Simulation summary

Cs2MoBrCl6 (P-1) by hybrid DFT (HSE06) → calculated band gap 1.21 eV
AgMg2GaS4 (I-42m) by AMSET without the carriers' screening of phonons (r2SCAN's bands fitted to HSE06's, with spin-orbit coupling) → relative contribution of polar optical phonons to hole scattering in the pure crystal at 600 K 93 %, thermoelectric power factor (PF) anisotropy ratio, best/worst axis, with hole doping optimized for the best axis (AMSET, T = 600 K) 2.8, p-type PF_max (AMSET, best axis, 600 K) 6.4 μW/(cm K²), electrical conductivity σ computed with AMSET for 10¹⁹ cm⁻³ hole doping at 600 K 1 S/cm, AMSET-calculated mobility at 600 K for a hole concentration of 10¹⁹ cm⁻³ 1 cm²/Vs